DFT results

DFT-r2SCAN gives Ca$_{5}$Si$_{2}$N$_{6}$ (C2/m) a net spin moment of 0.00 μ_B/atom. DFT-r2SCAN gives a neutral Al vacancy in rhombohedral Al$_{4}$C$_{3}$ (R$\bar{3}$m) (Wyckoff position 6c at (0, 0, 0.29), Al-rich limit) a ΔE$_{f}$ of 4.12 eV. DFT-r2SCAN predicts that CaLa$_{3}$Cu$_{4}$ (P4/mmm) has a volume-normalized absorption cross section of a small nanosphere in water (400–700 nm) of 24 μm²/μm³ and a volume-normalized absorption cross section of a small nanosphere in water (700–1350 nm) of 7.7 μm²/μm³. HSE06+D3 gives an atomically thin sheet of Sn$_{2}$S$_{3}$Te (C2/m) (2 layers thick) a cleaving energy of 0.22 J/m2.